{"compound": "orthorhombic AgZn₂GaS₄", "space_group": "Pmn2₁, #31", "method": "DFT (r2SCAN)", "unit cell volume (Z = 2) [Å³]": 328.8, "volume per atom [Å³]": 20.55}
{"compound": "rhombohedral MgMn₂SnO₆", "space_group": "R3, #146", "method": "MACE-MPA-0 (machine-learned potential)", "unit cell volume (hexagonal axes, 30 atoms) [Å³]": 337.3}
{"compound": "tetragonal Pd₆Se", "space_group": "P4/mmm, #123", "method": "DFT (r2SCAN)", "unit cell volume (7 atoms) [Å³]": 111.4}
{"compound": "B2 TiNi", "method": "DFT-PBE", "unit cell volume [Å³]": 27.26, "number of atoms in the cell": 2}
{"compound": "trigonal Ge₅Si₃", "space_group": "P3m1, #156", "method": "GFN1-xTB (tight binding)", "unit cell volume [Å³]": 187.0, "number of formula units Z": 1}
{"compound": "BaEuIr2Ge6", "space_group": "Amm2", "method": "hybrid DFT (HSE06)", "unit cell volume [Å³]": 409.1, "number of atoms in the cell": 20}
{"compound": "Th4AsP2", "space_group": "I-42d", "method": "DFT (r2SCAN)", "unit cell volume [Å³]": 702.8, "number of atoms in the cell": 28}
{"compound": "tetragonal SrMg₃₀CrO₃₂", "space_group": "P4/mmm, #123", "method": "r2SCAN+U", "unit cell volume (Z = 1) [Å³]": 616.3}
{"compound": "tetragonal AlGaSb₂", "space_group": "P-4m2, #115", "method": "PET-OMAD-S (machine-learned potential)", "unit cell volume (4 atoms) [Å³]": 115.3, "volume per atom [Å³]": 28.83}
{"compound": "rhombohedral CuInO₂", "space_group": "R3m, #160", "method": "DFT-PBE", "unit cell volume (hexagonal axes) [Å³]": 171.3, "number of atoms in the cell": 12}
{"compound": "triclinic Ba₉Ca₃La₄Fe₈O₃₀", "space_group": "P1, #1", "method": "r2SCAN+U", "unit cell volume [Å³]": 826.2, "number of atoms in the cell": 54}
{"compound": "NiSnAs2", "space_group": "R3m", "method": "PET-OMAD-S (machine-learned potential)", "unit cell volume (hexagonal axes) [Å³]": 268.1, "number of atoms in the cell": 12, "volume per atom [Å³]": 22.35}
{"compound": "rhombohedral CdAlPSe", "space_group": "R3m, #160", "method": "PET-OMat-S (machine-learned potential)", "unit cell volume (hexagonal axes, 12 atoms) [Å³]": 294.7, "volume per atom [Å³]": 24.56}
{"compound": "orthorhombic Ag₂InSbSe₄", "space_group": "Aem2, #39", "method": "DFT (r2SCAN)", "unit cell volume (Z = 4) [Å³]": 911.6, "volume per atom [Å³]": 28.49}
{"compound": "tetragonal Ni₄AlPSe₄", "space_group": "P4/n, #85", "method": "r2SCAN+rVV10", "unit cell volume (20 atoms) [Å³]": 376.6}
{"compound": "orthorhombic InSe", "space_group": "Pnnm, #58", "method": "DFT-PBEsol", "unit cell volume [Å³]": 204.1, "number of formula units Z": 4}